Computed values

| Crystal | Symmetry | Method | Result |
|---|---|---|---|
| FeSb2Se4 | C2/m | r²SCAN+rVV10 | density 5.76 g/cm³; energy above competing phases 39 meV/atom; cohesive energy 3.32 eV/atom |
| TbOs4B4 | P42/n | r²SCAN+rVV10 | density 14.24 g/cm³; energy above competing phases 12 meV/atom; states at Fermi level 0.75 per eV per atom |